First-principles data

formula, space group, theory, result
monoclinic TlC2O2, C2/m, r²SCAN, high-frequency dielectric constant 3.92; lowest optical phonon frequency ω_opt(Γ) 16 cm^-1; frequency of the highest optical mode at the Γ point (LO–TO splitting included) 1790 cm^-1; in-plane birefringence 0.249
hexagonal LiRaF3, P63/mmc, r²SCAN, high-frequency dielectric constant 2.54; lowest optical phonon frequency ω_opt(Γ) 66 cm^-1; frequency of the highest optical mode at the Γ point (LO–TO splitting included) 504 cm^-1
rhombohedral TlScO2, R-3m, r²SCAN, high-frequency dielectric constant 8.01
CsCuZrS3, Cmcm, r²SCAN, high-frequency dielectric constant 6.88; lowest optical phonon frequency ω_opt(Γ) 47 cm^-1; frequency of the highest optical mode at the Γ point (LO–TO splitting included) 341 cm^-1; average frequency of the IR-active modes 77 cm^-1
orthorhombic NaBeBN2, Fmmm, r²SCAN, high-frequency dielectric constant 3.69; lowest optical phonon frequency ω_opt(Γ) 145 cm^-1; frequency of the highest optical mode at the Γ point (LO–TO splitting included) 1486 cm^-1; average frequency of the IR-active modes 251 cm^-1
CaMg2GaN3, P63/mmc, r²SCAN, high-frequency dielectric constant 6.57; lowest optical phonon frequency ω_opt(Γ) -156 cm^-1; frequency of the highest optical mode at the Γ point (LO–TO splitting included) 690 cm^-1
rhombohedral TlTaF6, R-3, HSE06, high-frequency dielectric constant 2.24; lowest optical phonon frequency ω_opt(Γ) 27 cm^-1; frequency of the highest optical mode at the Γ point (LO–TO splitting included) 693 cm^-1
monoclinic LaTiTaO6, Cm, r²SCAN, high-frequency dielectric constant 4.41